DFT results

r2SCAN+rVV10 gives K2CeU2Se6 (space group C2/m) a unit-cell volume of 721.4 Å³, a number of formula units Z of 2 and a volume per atom of 32.79 Å³.